Calculated properties

ZrO2 (zirconium oxide) (P42/nmc, No. 137) by MACE-MPA-0+D3(BJ) (machine-learned potential) -> cell volume V (6 atoms) 69.18 Å³, volume per atom 11.53 Å³